Calculated properties

## trigonal Ga2Mg2S5 (space group P-3m1, no. 164)
r2SCAN+rVV10 results
maximum directional lattice thermal conductivity at room temperature from the Boltzmann transport equation with r2SCAN: 14.17 W/m·K

## monoclinic InCs3Sb2 (space group C2/m, no. 12), temperature: 300
r2SCAN results
maximum directional lattice thermal conductivity at room temperature from the Boltzmann transport equation with r2SCAN: 0.24 W/m·K
average lattice thermal conductivity κ_L at room temperature without isotope scattering (Boltzmann transport equation, r2SCAN): 0.21 W/m·K
4-phonon to total scattering rate ratio for heat-carrying modes (phonon BTE, r2SCAN, 300 K): 18.0 %
MFP below which phonons contribute 50% of κ_lat at room temperature (r²SCAN, BTE): 8.0 nm
a-axis lattice thermal conductivity at room temperature (r2SCAN, phonon BTE): 0.23 W/m·K
component of the lattice thermal conductivity tensor along b at room temperature (DFT-r2SCAN, BTE): 0.24 W/m·K

## moganite (silicon(IV) oxide)
r2SCAN results
maximum directional lattice thermal conductivity at room temperature from the Boltzmann transport equation with r2SCAN: 7.57 W/m·K

## RbEr2CuS4 (space group Cmcm)
r2SCAN results
maximum directional lattice thermal conductivity at room temperature from the Boltzmann transport equation with r2SCAN: 4.95 W/m·K

## tetragonal Be3SiAs2Te2 (space group P-4m2, no. 115), temperature: 300
r2SCAN+rVV10 results
maximum directional lattice thermal conductivity at room temperature from the Boltzmann transport equation with r2SCAN: 79.04 W/m·K
average lattice thermal conductivity κ_L at room temperature without isotope scattering (Boltzmann transport equation, r2SCAN): 89.96 W/m·K
4-phonon to total scattering rate ratio for heat-carrying modes (phonon BTE, r2SCAN, 300 K): 11.6 %
MFP below which phonons contribute 50% of κ_lat at room temperature (r²SCAN, BTE): 199.1 nm
a-axis lattice thermal conductivity at room temperature (r2SCAN, phonon BTE): 79.04 W/m·K
component of the lattice thermal conductivity tensor along b at room temperature (DFT-r2SCAN, BTE): 79.04 W/m·K

## tetragonal ordered ZnSe0.25S0.75 (space group I-42m, no. 121), temperature: 300
r2SCAN results
maximum directional lattice thermal conductivity at room temperature from the Boltzmann transport equation with r2SCAN: 23.75 W/m·K
average lattice thermal conductivity κ_L at room temperature without isotope scattering (Boltzmann transport equation, r2SCAN): 24.12 W/m·K
4-phonon to total scattering rate ratio for heat-carrying modes (phonon BTE, r2SCAN, 300 K): 16.0 %
MFP below which phonons contribute 50% of κ_lat at room temperature (r²SCAN, BTE): 256.1 nm
a-axis lattice thermal conductivity at room temperature (r2SCAN, phonon BTE): 22.15 W/m·K
component of the lattice thermal conductivity tensor along b at room temperature (DFT-r2SCAN, BTE): 22.15 W/m·K

## monoclinic Rh3AcO6 (space group C2/m, no. 12), temperature: 300
r2SCAN results
maximum directional lattice thermal conductivity at room temperature from the Boltzmann transport equation with r2SCAN: 33.48 W/m·K
average lattice thermal conductivity κ_L at room temperature without isotope scattering (Boltzmann transport equation, r2SCAN): 21.60 W/m·K
4-phonon to total scattering rate ratio for heat-carrying modes (phonon BTE, r2SCAN, 300 K): 2.8 %
MFP below which phonons contribute 50% of κ_lat at room temperature (r²SCAN, BTE): 32.5 nm
a-axis lattice thermal conductivity at room temperature (r2SCAN, phonon BTE): 33.46 W/m·K
component of the lattice thermal conductivity tensor along b at room temperature (DFT-r2SCAN, BTE): 23.68 W/m·K

## tetragonal In3ScS6 (space group I41/amd, no. 141), temperature: 300
r2SCAN+rVV10 results
maximum directional lattice thermal conductivity at room temperature from the Boltzmann transport equation with r2SCAN: 2.52 W/m·K
average lattice thermal conductivity κ_L at room temperature without isotope scattering (Boltzmann transport equation, r2SCAN): 2.51 W/m·K
4-phonon to total scattering rate ratio for heat-carrying modes (phonon BTE, r2SCAN, 300 K): 7.1 %
MFP below which phonons contribute 50% of κ_lat at room temperature (r²SCAN, BTE): 78.1 nm
a-axis lattice thermal conductivity at room temperature (r2SCAN, phonon BTE): 2.49 W/m·K
component of the lattice thermal conductivity tensor along b at room temperature (DFT-r2SCAN, BTE): 2.49 W/m·K